InAl4As4Sb in I-4m2 | vdW-DF3-opt1 | mh* (harmonic average over directions) 0.164 m_0
PdAlCrO6 in P42nm | r2SCAN | Pd RMS displacement per axis at 0 K 0.027 Å | Al RMS displacement per axis at 0 K 0.043 Å | Cr RMS displacement per axis at 0 K 0.035 Å | O RMS displacement per axis at 0 K 0.050 Å
Ta2MnOs in Fm-3m, (221) facet | r2SCAN | electron work function 3.99 eV
NiGa2Cl8 in C2/c | HSE06 | magnitude of the largest Ni magnetic moment within atomic spheres 1.69 μB
Sc3Co2Ge3 in Cmcm, (010) surface, ending in 2 Sc over 2 Ge | r2SCAN | site-projected magnetic moment of the outermost Co atoms 1.19 μB
Y3Al3Si in Imm2 | r2SCAN | Bader volume averaged over Y sites 18.2 Å^3 | Bader volume averaged over Al sites 25.0 Å^3 | Bader volume averaged over Si sites 32.5 Å^3
TiRuIrGa in F-43m, electrons | HSE06 + spin-orbit coupling | maximum PF/τ at room temperature 47 ×10¹⁰ W/(m K² s) | maximum PF/τ at 600 K 87 ×10¹⁰ W/(m K² s) | maximum PF/τ at 900 K 110 ×10¹⁰ W/(m K² s)
MnSeO4·5H2O in P-1, (01-1) facet, outermost layer H (out of OH2), subsurface H, O, OH (out of O2H), H, O (out of O2H), O, SeH2, OH (out of OH2) and H, from the bulk band edges | r2SCAN+U+rVV10 | CBM depth below vacuum 2.85 eV